{"formula": "Heusler Au₂MnAl", "xc": "r²SCAN", "net moment [μB/formula unit]": 4.13}
{"formula": "VSnO₄", "sg": "Cmmm", "xc": "GGA-PBEsol", "net moment [μB/formula unit]": 1.00}
{"formula": "Zr₁₃Co₁₄Pb₇Te₆", "sg": "R3", "xc": "r²SCAN", "net moment [μB/formula unit]": 0.00}
{"formula": "Sr3LaMnCrO8", "sg": "Amm2", "xc": "r2SCAN+U", "net moment [μB/formula unit]": 0.00}
{"formula": "Y₂Zn₅Al₃", "sg": "Ibam", "xc": "r²SCAN", "net moment [μB/formula unit]": 0.00}
{"formula": "Sc₃Ru₃GeAs₂", "sg": "P-62m", "xc": "r²SCAN", "net moment [μB/formula unit]": 0.00}
{"formula": "rutile VO₂", "sg": "P4₂/mnm", "xc": "vdW-DF-cx", "net moment [μB/formula unit]": 0.97}
{"formula": "Y₂Ir₂Al", "sg": "Immm", "xc": "r²SCAN", "net moment [μB/formula unit]": 0.00}
{"formula": "LuBi₈In₇O₂₄", "sg": "P1", "xc": "r2SCANh", "net moment [μB/formula unit]": 0.00}
{"formula": "demicheleite-(Cl) (BiSCl)", "sg": "Pnma", "xc": "r2SCAN+D4", "net moment [μB/formula unit]": 0.00}
{"formula": "La2CrO5", "sg": "Pnma", "xc": "r2SCAN+U", "net moment [μB/formula unit]": 0.00}
{"formula": "SrMnTeO₆", "sg": "P312", "xc": "r2SCAN+U", "net moment [μB/formula unit]": 0.00}
{"formula": "Cs₂Ti₂O₅", "sg": "R-3m", "xc": "r2SCAN+rVV10", "net moment [μB/formula unit]": 0.00}
{"formula": "FeTiO₃", "sg": "Cc", "xc": "r2SCAN+U", "net moment [μB/formula unit]": 0.00}
{"formula": "IrFe4Ru4", "sg": "I4/mmm", "xc": "HSE", "remark": "another spin order may be lower", "net moment [μB/formula unit]": 11.89}
{"formula": "Co₄In₃Ge", "sg": "Pmmm", "xc": "r2SCAN+rVV10", "remark": "another spin order may be lower", "net moment [μB/formula unit]": 2.98}